{"formula": "AgBiS₂", "sg": "P4mm", "xc": "PBEsol+D3(BJ)", "remark": "doubtful: it relaxed to a cell whose proportions differ from the given one's by over 8%", "volume of the unit cell [Å³]": 84.66, "number of formula units Z": 1}
{"formula": "GaLaSnY", "sg": "Amm2", "xc": "MACE-MPA-0 (machine-learned potential)", "volume of the conventional unit cell [Å³]": 224.2, "number of formula units Z": 2}
{"formula": "In₉Rh₂", "sg": "P2₁/c", "xc": "r²SCAN", "unit cell volume [Å³]": 482.2, "number of formula units Z": 2, "volume per atom [Å³]": 21.92}
{"formula": "Zn3STe2", "sg": "I4/mmm", "xc": "PET-MAD-S 1.6 (machine-learned potential)", "volume of the conventional unit cell [Å³]": 263.1, "number of formula units Z": 2, "volume per atom [Å³]": 21.93}
{"formula": "AsBaISr", "sg": "R3m", "xc": "DFT-LDA", "volume of the unit cell (hexagonal axes) [Å³]": 432.6, "number of atoms in the cell": 12}
{"formula": "Br₅Cs₂Fe₂I", "sg": "Cm", "xc": "SevenNet-l3i5 (machine-learned potential)", "unit cell volume [Å³]": 848.2, "number of formula units Z": 2}
{"formula": "Mg₅Pt₆ScSn₃", "sg": "P3m1", "xc": "GGA-PBE", "unit cell volume (Z = 1) [Å³]": 293.0}
{"formula": "CuInGeSe4", "sg": "I-4", "xc": "r²SCAN", "unit cell volume (Z = 2) [Å³]": 349.3}
{"formula": "CdLa₂Pb", "sg": "Amm2", "xc": "GGA-PBE", "volume of the conventional unit cell [Å³]": 267.0, "number of atoms in the cell": 8, "volume per atom [Å³]": 33.37}
{"formula": "TiIn", "sg": "Pm-3m", "xc": "r²SCAN", "unit cell volume [Å³]": 38.56, "number of formula units Z": 1, "volume per atom [Å³]": 19.28}
{"formula": "Co2CuAg3Al4", "sg": "Amm2", "xc": "r²SCAN", "unit-cell volume (20 atoms) [Å³]": 298.8}
{"formula": "Nb₃Sn₂V", "sg": "Amm2", "xc": "r²SCAN", "volume of the unit cell [Å³]": 220.3, "number of atoms in the cell": 12}
{"formula": "CCo₂Ge₂Sc₂", "sg": "C2/m", "xc": "r²SCAN", "unit cell volume (14 atoms) [Å³]": 199.2}
{"formula": "CdMg₂O₄Zn", "sg": "P4̄m2", "xc": "MACE-MPA-0 (machine-learned potential)", "cell volume V [Å³]": 106.3, "number of atoms in the cell": 8}
{"formula": "Sn3Se2Te", "sg": "P2/m", "xc": "GGA-PBEsol", "cell volume V [Å³]": 335.2, "number of formula units Z": 2}
{"formula": "Bi₂CaHfO₄Y₂", "sg": "Amm2", "xc": "r²SCAN", "cell volume (20 atoms) [Å³]": 390.4}
{"formula": "B11 AgTi", "xc": "revPBE", "unit-cell volume (Z = 2) [Å³]": 70.28}
{"formula": "NPZr₂", "sg": "P6₃/mmc", "xc": "r²SCAN", "volume of the unit cell [Å³]": 121.4, "number of formula units Z": 2}
{"formula": "Hg7STe6", "sg": "I-4m2", "xc": "Stillinger-Weber (force field)", "unit cell volume (28 atoms) [Å³]": 905.1}
{"formula": "CoCu₂Se₄Sn", "sg": "I4̄2m", "xc": "GGA-PBEsol", "volume of the conventional unit cell (Z = 2) [Å³]": 348.4, "volume per atom [Å³]": 21.78}
{"formula": "C₃₄H₄₄", "sg": "P1̄", "xc": "r2SCAN+rVV10", "cell volume (Z = 1) [Å³]": 629.5, "volume per atom [Å³]": 8.070}
{"formula": "C24H34O2S2", "sg": "P-1", "xc": "r2SCAN+rVV10", "cell volume (Z = 1) [Å³]": 538.2, "volume per atom [Å³]": 8.680}
{"formula": "W3NbRh2", "sg": "Fmm2", "xc": "BEEF-vdW", "cell volume V (Z = 4) [Å³]": 392.3}
{"formula": "AgMg₄Rh", "sg": "P4/mmm", "xc": "HSE", "cell volume (6 atoms) [Å³]": 108.9}